DFT results

compound & space group & functional & perceptual lightness L* & redness (a*) & CIE 1976 b* coordinate & CIELAB chroma C* \\
\hline
Pd2InGa5 & Immm & r2SCAN & 86 & 1 & -1 & 1 \\
Hf$_{2}$Ti$_{3}$N$_{4}$ & P$\bar{3}$m1 & r2SCAN & 77 & 4 & 10 & 11 \\
VIrPtZn & P4mm & r2SCAN & 82 & 1 & 2 & 3 \\
HfCu$_{2}$Zn & Fm$\bar{3}$m & r2SCAN & 74 & 10 & 18 & 21 \\
CaYNi$_{4}$Sn$_{2}$ & P$\bar{6}$m2 & r2SCAN & 74 & 2 & 2 & 3 \\
Tm$_{3}$Ru$_{2}$Ge$_{3}$ & Cmcm & r2SCAN & 72 & 1 & 1 & 1 \\
Ca$_{3}$Si$_{4}$ & Immm & r2SCAN & 59 & 3 & -12 & 13 \\
Mg$_{2}$RhAg & P4/mmm & r2SCAN & 81 & 4 & 11 & 11 \\
LaRhGeO & P4/nmm & r2SCAN & 74 & -5 & 8 & 9 \\
Nb$_{4}$CuGaC$_{2}$ & P$\bar{6}$m2 & r2SCAN & 74 & -1 & -1 & 2 \\
Sc$_{6}$GaP$_{2}$S$_{3}$ & C2/m & r2SCAN & 67 & 1 & 6 & 6 \\
BaPd$_{3}$O$_{4}$ & Pm$\bar{3}$n & r2SCAN & 65 & -1 & -4 & 4 \\
Mg2PtGe & P63/mmc & r2SCAN & 78 & -1 & 3 & 3 \\
Y$_{8}$Pt$_{3}$Te$_{4}$S & R$\bar{3}$m & r2SCAN+rVV10 & 58 & -3 & -9 & 9 \\
KCoOsP$_{2}$ & I$\bar{4}$m2 & r2SCAN & 72 & -5 & 2 & 5 \\
Zr$_{3}$Ni$_{2}$Zn$_{9}$ & Immm & r2SCAN & 77 & -1 & 2 & 2 \\
AgSnTe$_{2}$ & R$\bar{3}$m & r2SCAN+rVV10 & 70 & 7 & -20 & 22 \\
Sb5Se5S2 & C2/m & r2SCAN+rVV10 & 75 & 0.00 & -2 & 2 \\
Sr$_{2}$PtAlO$_{6}$ & P$\bar{1}$ & r2SCAN & 41 & -1 & -5 & 5 \\